formula; space group; method; conventional cell volume [Å³]; number of atoms in the cell
Ni₅Pt₇; P-1, no. 2; DFT (r2SCAN); 163.4; 12